Calculated properties

Tl4SeS2 (space group Cmcm) was studied in r2SCAN+rVV10, where its ω$_{p}$ equals 0.43 eV, its r.m.s. Fermi speed equals 3.13 ×10⁵ m/s, its ρλ equals 889 ×10⁻¹⁶ Ω m², its smallest principal plasma frequency equals 0.36 eV, its maximum plasma frequency equals 0.49 eV and its ρ × λ (best axis) equals 705 ×10⁻¹⁶ Ω m². Within a dielectric-dependent hybrid with spin–orbit coupling, the junction between Sr$_{x}$Pb$_{1-x}$HfO$_{3}$ (x = 0.5) and potassium tantalate, (001) orientation, at the in-plane lattice constant of KNbO$_{3}$ (remark: this method failed a lab check: barrier for electrons) is found to have a conduction-band edge of KTaO$_{3}$ above that of Sr$_{0.5}$Pb$_{0.5}$HfO$_{3}$ of -1.091 eV. La2MnCuAs2O2 (space group P-4m2) was studied in r²SCAN, where its volume-specific absorption cross-section σ$_{abs}$/V of a small sphere in H₂O (400–700 nm) equals 6.7 μm²/μm³ and its volume-specific absorption cross-section σ$_{abs}$/V of a small sphere in H₂O (700–1350 nm) equals 5.2 μm²/μm³. monoclinic AuRb$_{3}$Cl$_{6}$ (space group No. 14) was studied in r2SCAN+rVV10, where its average Bader charge of Rb equals 0.87 e, its average Bader charge of Au equals 0.85 e and its average Bader charge of Cl equals -0.57 e. monoclinic PuAgNa$_{2}$Br$_{6}$ (space group No. 14) was studied in r2SCAN+U, where its computed band gap equals 1.77 eV. AlGa₂CaON₃ (space group #156) (temperature: 300) was studied in r²SCAN, where its c-axis lattice thermal conductivity at room temperature from the Boltzmann transport equation with r2SCAN equals 33.24 W/(m·K). Within r²SCAN, the (110) face of orthorhombic Nb$_{5}$Zr (space group No. 65) (top layer Zr, then Nb and, on the other side, top layer Nb, then Nb and Nb) is found to have an average surface energy of 2.25 J/m² and an average isotropic surface stress (positive = tensile) of 2.3 N/m. Within r2SCAN+U, rhombohedral FeAlB$_{2}$O$_{6}$ (space group No. 155) (remark: without scattering by spins) is found to have a BTE-calculated LTC along the a axis at room temperature using r2SCAN+U of 16.37 W/(m·K), a r2SCAN+U phonon thermal conductivity in the b direction at room temperature from the Boltzmann transport equation of 16.37 W/(m·K), a κ$_{ph}$ ∥ c (300 K, BTE, r2SCAN with Hubbard U) of 15.69 W/(m·K), a largest principal value of the r2SCAN+U BTE lattice thermal conductivity tensor at room temperature of 16.37 W/(m·K) and an orientation-averaged κ$_{ph}$ at room temperature with all elements monoisotopic (Boltzmann transport, r2SCAN with a Hubbard U correction) of 16.32 W/(m·K). Within r²SCAN, tetragonal In$_{2}$AuPdBa (space group No. 129) is found to have a NN Pd–In separation of 2.69 Å, a NN Au–In separation of 2.79 Å and a NN Ba–Pd separation of 3.56 Å. tetragonal Sn$_{2}$Pd$_{9}$Sb (space group No. 123) was studied in r²SCAN, where its bare Drude plasma energy equals 3.00 eV, its lowest bare plasma energy over all polarisations equals 2.61 eV, its lowest plasmon energy equals 21.21 eV, its localised surface plasmon Q factor (−ε$_{1}$/ε$_{2}$) for 633 nm light equals 0.29, its solar energy absorption of an opaque layer equals 36 % and its T$_{lum}$ (film thickness 10 nm) equals 16 %. Within r2SCAN+U, monoclinic V$_{2}$NaO$_{4}$ (space group No. 15) is found to have an elastic tensor component C$_{46}$ of -28.0 GPa. tetragonal AcBa$_{2}$KF$_{8}$ (space group No. 119) was studied in HSE, where its computed smallest valence-to-conduction band separation at the same k-point equals 8.79 eV, its computed E$_{g}$ (with SOC) equals 8.57 eV and its computed lowest direct energy gap with spin–orbit effects equals 8.63 eV. Within BLYP, trigonal BiInCsH (space group No. 156) ((0001) biaxial strain, ε = +2%) is found to have a total energy per atom referenced to zero strain of 3.733 meV atom⁻¹ and an average of the two in-plane principal stresses (tension taken as positive) of 0.772 GPa. Within r²SCAN, CaFe2AsP (space group I4mm) is found to have a Ca 3d projected DOS at the Fermi level (states/eV per Ca atom) of 0.083, a Fe 3d projected DOS at the Fermi level (states/eV per Fe atom) of 0.24, an As 4s projected DOS at the Fermi level (states/eV per As atom) of 0.005, an As 4p projected DOS at the Fermi level (states/eV per As atom) of 0.035 and a P 3p projected DOS at the Fermi level (states/eV per P atom) of 0.037. Within r2SCAN+U, trigonal MnMgSbO$_{6}$ (space group No. 163) is found to have an EFG V$_{zz}$ (O) of -5.55 ×10²¹ V/m², an oxygen electric field gradient (EFG) asymmetry parameter of 0.72, a modulus of the oxygen nuclear quadrupole coupling e²Qq/h of 3.44 MHz and a highest nuclear quadrupole resonance frequency of oxygen of 0.951 MHz. Within r2SCAN+rVV10, P4/nmm ZrS(001) on Pnma GeSe(100) is found to have a minimum distance across the interface d$_{min}$ of 3.09 Å and an interface dipole Δ of -0.397 eV. The $\mathrm{Ge_{Ga}}$ defect (site 2 of 3) in orthorhombic Ga$_{4}$Zn$_{3}$La$_{2}$Mg (space group No. 21) (on 1 of 12 sublattice sites) was studied in GGA-PBEsol, where its average DOS within approximately ±0.4 eV of the Fermi level equals 0.323 states/eV per atom. orthorhombic GaPd$_{3}$Sr$_{4}$ (space group No. 25) was studied in r²SCAN, where its modulus of rigidity (G) equals 16.9 GPa, its E equals 44.1 GPa, its Poisson's ratio equals 0.30, its density equals 5.38 g/cm³, its B equals 36.8 GPa and its universal elastic anisotropy index equals 0.22. Within r²SCAN, monoclinic PbSrBa$_{2}$Se$_{4}$ (space group No. 10) (remark: doubtful) is found to have a m$_{h}$* (harmonic average over directions) of 0.650 m0. Within r²SCAN, orthorhombic SnMg (space group No. 59) is found to have a total DOS at the Fermi energy calculated with SOC of 0.32 per eV per atom. Ga2Al4N5As (space group Cm) was studied in GGA-PBEsol, where its average DOS within approximately ±0.4 eV of the Fermi level equals 0.048 states/eV per atom, its G$_{Hill}$ equals 76.28 GPa, its polycrystalline Young's modulus (Hill) equals 196.6 GPa, its ν$_{VRH}$ equals 0.289, its H$_{V}$ (empirical estimate) equals 11.52 GPa and its longitudinal sound velocity v$_{l}$ (polycrystalline) equals 7.644 km/s. cubic CdCu$_{2}$Zr (space group No. 225) was studied in r²SCAN, where its density equals 8.58 g/cm³, its energy relative to competing phases equals 2 meV atom⁻¹, its atomization energy per atom equals 3.81 eV atom⁻¹ and its total density of states (TDOS) at E$_{F}$ equals 0.33 per eV per atom. Rb₂LiNp₂Se₆ (space group C2/m, No. 12) was studied in r2SCAN+rVV10, where its electron effective mass for density of states calculations equals 5.9 m0, its conduction-band effective DOS at room temperature equals 3.6e+20 cm^-3, its spacing of the two lowest conduction bands in the spin channel of the CBM equals 0.08 eV, its effective mass of holes equals 4.3 m0, its m*$_{DOS}$,h equals 5.5 m0 and its effective density of states at the valence band edge at room temperature equals 3.2e+20 cm^-3. Within r²SCAN, orthorhombic Sc$_{3}$YP$_{4}$ (space group No. 65) is found to have an interband contribution to ε$_{2}$ at 0.5 eV of 1.9, an interband contribution to ε$_{2}$ at 0.75 eV of 0.41, an interband contribution to ε$_{2}$ at 1 eV of 4.8, an interband contribution to ε$_{2}$ at 1.25 eV of 16, an interband contribution to ε$_{2}$ at 1.5 eV of 15 and an interband contribution to ε$_{2}$ at 2 eV of 13. Within r2SCAN+rVV10, Y4AuAsTe2 (space group P2/m) is found to have a total DOS at the Fermi energy calculated with SOC of 0.57 per eV per atom. Within r²SCAN, a random alloy of Ru0.75Cr0.25Si (space group P213) is found to have a V/N of 12.9 Å³ per atom. tetragonal Cd$_{3}$BaTe$_{4}$ (space group No. 123) (constrained to the BaCa$_{3}$Te$_{4}$ lattice) was studied in HSE, where its computed band gap equals 0.00 eV. The $\mathrm{V_{Be}}$ defect in chalcopyrite-type BeSiP$_{2}$ was studied in r2SCAN with HSE06 band edges (remark: further charges may be stable), where its 0–0 transition energy for electron capture starting from charge state +2 equals 1.13 eV, its lattice reorganization energy λ (e⁻ capture, initial q = +2) equals 0.24 eV, its average phonon energy ⟨ħω⟩ for electron trapping at a defect of charge +2 equals 33 meV, its lower bound on the Huang–Rhys factor S for electron capture in charge state +2 equals 7.3, its classical electron capture barrier for charge state +2 equals 0.82 eV and its emission peak energy for radiative electron capture in charge state +2 equals 0.89 eV. Within r²SCAN, orthorhombic Ga$_{3}$Cu$_{2}$Sc$_{3}$ (space group No. 63) is found to have an ω$_{p}$ of 3.25 eV, a r.m.s. Fermi speed of 3.93 ×10⁵ m/s, a ρλ of 19.2 ×10⁻¹⁶ Ω m², a smallest principal plasma frequency of 2.69 eV, a maximum plasma frequency of 4.06 eV and a ρ × λ (best axis) of 12.0 ×10⁻¹⁶ Ω m². Within r²SCAN, hexagonal AuHf$_{6}$Sb$_{2}$ (space group No. 189) is found to have an EFG V$_{zz}$ (Sb) of 1.69 ×10²¹ V/m², an antimony electric field gradient (EFG) asymmetry parameter of 0.00, a modulus of the antimony nuclear quadrupole coupling e²Qq/h of 22.2 MHz and a highest nuclear quadrupole resonance frequency of antimony of 6.65 MHz. Within r²SCAN, the (01$\bar{1}$2) face of rhombohedral Zr$_{15}$HgPb$_{16}$O$_{48}$ (space group No. 146) (remark: may be polar) is found to have a surface energy of 0.82 J/m². The (101) face of tetragonal RuV$_{8}$ (space group No. 139) (11.2 Å thick film) was studied in r²SCAN, where its computed band gap equals 0.00 eV.